Computed values

DFT (PBEsol) run on Ag₂ZnSnSTe₃ in Cm, monoclinic finished: conventional cell volume = 458.8 Å³, number of atoms in the cell = 16
DFT (PBEsol) run on Ge₄Sn₂S₄TeSe in Cm, monoclinic finished: volume of the unit cell = 536.7 Å³, number of formula units Z = 2
PBE+D3(BJ) run on Li₂ZnGeO₄ (lithium zinc orthogermanate) in C2/m, monoclinic finished: unit cell volume (Z = 2) = 145.0 Å³
DFT (PBE) run on Zr₂NbTl in Fm3̄m, cubic finished: unit cell volume = 343.7 Å³, number of formula units Z = 4
r2SCAN meta-GGA run on Zn₅Ga₂Al₄ in C2/m, monoclinic finished: volume of the conventional unit cell = 370.7 Å³, number of formula units Z = 2, volume per atom = 16.85 Å³
PET-OMAD-S (machine-learned potential) run on Y₅Pd₄In in P4/mmm, tetragonal finished: volume of the unit cell (10 atoms) = 217.4 Å³, volume per atom = 21.74 Å³
EAM (force field) run on Fe₇Al₂ in P3̄m1, trigonal finished: unit cell volume (9 atoms) = 111.9 Å³, volume per atom = 12.43 Å³
r2SCAN meta-GGA run on Cs2LiAl3F12 in R-3m finished: unit cell volume (hexagonal axes, 54 atoms) = 736.6 Å³
DFT (PBE) run on CrBe₃ in Pm3̄m, cubic finished: cell volume V (Z = 1) = 35.08 Å³
r2SCAN meta-GGA run on V₂MnFeIr₂Al₂ in P4̄m2, tetragonal finished: conventional cell volume = 102.6 Å³, number of formula units Z = 1
DFT (PBE) run on CsLa₂CAs in P4mm, tetragonal finished: unit cell volume (Z = 1) = 192.9 Å³
DFT (PBEsol) run on Ag₂Al₂TeSe₃ in Fmm2, orthorhombic finished: unit-cell volume = 813.5 Å³, number of formula units Z = 4
r2SCAN meta-GGA run on Sr₂MgAg in P4/mmm, tetragonal finished: cell volume = 132.3 Å³, number of atoms in the cell = 4
DFT (PBEsol) run on CrMoB4 in Immm finished: conventional cell volume (12 atoms) = 97.78 Å³
DFT (PBEsol) run on LaLuP₂ in R3̄m, rhombohedral finished: unit cell volume (hexagonal axes) = 280.3 Å³, number of formula units Z = 3, volume per atom = 23.35 Å³
DFT (PBEsol) run on Pb₃Ti₂SnO₉ in Cm, monoclinic finished: volume of the conventional unit cell = 385.1 Å³, number of atoms in the cell = 30
r2SCAN meta-GGA run on Ba₃ScB₉O₁₈ in P6₃/m, hexagonal finished: conventional cell volume (Z = 2) = 729.7 Å³
DFT (PBEsol) run on L12 LuPt₃ finished: unit cell volume (4 atoms) = 64.59 Å³, volume per atom = 16.15 Å³
CHGNet 0.3.0 (machine-learned potential) run on BaPd₂Sb₂ in P4/mmm, tetragonal finished: volume of the conventional unit cell = 132.1 Å³, number of atoms in the cell = 5
SevenNet-l3i5 (machine-learned potential) run on Ru₃IrNiAl₅ in P4mm, tetragonal finished: unit cell volume (Z = 1) = 134.4 Å³, volume per atom = 13.44 Å³
PET-MAD-S 1.6 (machine-learned potential) run on Hf₂Zr₂CN₃ in R3̄m, rhombohedral finished: unit cell volume (hexagonal axes) = 292.1 Å³, number of atoms in the cell = 24
DFT (PBEsol) run on Li₂CdI₄ in Cmmm, orthorhombic finished: cell volume V (14 atoms) = 419.7 Å³
PET-MAD-S 1.6 (machine-learned potential) run on NiB (nickel monoboride) in I4₁/amd, tetragonal finished: volume of the conventional unit cell = 126.2 Å³, number of formula units Z = 8
DFT (PBEsol) run on V₂PtC in R3m, rhombohedral finished: unit cell volume (hexagonal axes) = 138.0 Å³, number of formula units Z = 3
SevenNet-0 (machine-learned potential) run on AuAg₇InSn in Pm, monoclinic finished: unit cell volume = 194.9 Å³, number of formula units Z = 1, volume per atom = 19.49 Å³
r2SCAN meta-GGA run on LiGaO₂ (lithium gallium oxide) in Cm, monoclinic finished: volume of the conventional unit cell = 766.1 Å³, number of formula units Z = 18
r2SCAN meta-GGA run on W₄CoSi in P4/mcc, tetragonal finished: unit cell volume (12 atoms) = 169.8 Å³
optB88-vdW run on HfSSe in P-3m1 finished: cell volume (Z = 2) = 145.3 Å³
DFT (PBEsol) run on Cd₃F₂Br₂Cl₂ in Fmmm, orthorhombic finished: unit cell volume = 1010 Å³, number of atoms in the cell = 36, volume per atom = 28.06 Å³
r2SCAN meta-GGA run on WMo₂C₃ in P4/mmm, tetragonal finished: volume of the conventional unit cell (Z = 1) = 74.10 Å³
r2SCAN+rVV10 run on CsY3Te4 in R-3m finished: unit-cell volume (hexagonal axes) = 816.5 Å³, number of formula units Z = 3
PET-OMAD-S (machine-learned potential) run on half-Heusler MgAuSn in F4̄3m, cubic finished: unit cell volume (Z = 4) = 263.6 Å³